Al1 Hf1 Rh1 (space group Pnma, no. 62)
functional: r²SCAN
mean Bader basin volume (Hf): 14.2 Å³
mean Bader basin volume (Rh): 28.1 Å³
mean Bader basin volume (Al): 8.2 Å³

Ca3Ni2O6 (space group I4/mmm)
functional: r2SCAN+U
states at the Fermi level per eV per atom of its element (Ca 3d): 0.015
states at the Fermi level per eV per atom of its element (Ni 3d): 0.26
states at the Fermi level per eV per atom of its element (O 2p): 0.23

V2MoCo9 (space group P-3m1)
functional: HISS
density of states within about 0.4 eV of the Fermi level: 0.343 states/eV per atom

S6 Sn1 V3 (space group P6322, no. 182)
functional: r²SCAN
field gradient Vzz (Sn): -2.30 ×10²¹ V/m²
field gradient's asymmetry (Sn): 0.09
field gradient Vzz (S): 2.87 ×10²¹ V/m²
field gradient's asymmetry (S): 0.73
quadrupole coupling size (S): 4.82 MHz
highest NQR line (S): 2.62 MHz

La1 Ni2 Zn3(101) (space group Pnma, no. 62)
functional: RPBE
remark: on (101), next to La, Ni and Zn
barrier to splitting adsorbed N2 in RPBE: 1.83 eV
barrier to splitting gaseous N2 in RPBE: 1.50 eV
energy of N2's fragments side by side in RPBE: -0.11 eV
transition-state energy for splitting N2 in RPBE: 1.5 eV

P6/mmm BaAg5(0001) on Fm-3m TiN(100), fit 2
functional: r2SCAN+rVV10
work of separation: 1.20 J/m²
shortest distance across: 2.40 Å
contact potential: 1.26 eV

Bi1 P1 Tl2 (space group I-42d, no. 122)
functional: r²SCAN
density: 7.979 g/cm³
mean distance to the nearest neighbour: 2.729 Å
lattice constant a: 6.506 Å
lattice constant c: 12.76 Å
mean distance from the Tl site to its 4 nearest neighbours: 2.808 Å

HfGeO4 (space group I41/a), Cl on O's site, in the growth that favours it most
functional: r2SCAN with HSE06 band edges
formation energy with Fermi level in mid gap: 2.52 eV

orthorhombic perovskite PrRuO3
functional: r²SCAN
net moment without 4f moments: 0.00 μB per formula unit

Cl9 Cu2 K3 Pu1 (space group C2/m, no. 12)
functional: r2SCAN+U+rVV10
states at the Fermi level: 0.29 per eV per atom

Br6 Sn1 V2 (space group C2/m, no. 12)
functional: r2SCAN+U+rVV10
net moment: 0.00 μB per atom

Ir1 Nd1 Si3 (space group I4mm, no. 107)
functional: r²SCAN
resistivity at 300 K (a): 27 μΩ cm
resistivity at 300 K (c): 28 μΩ cm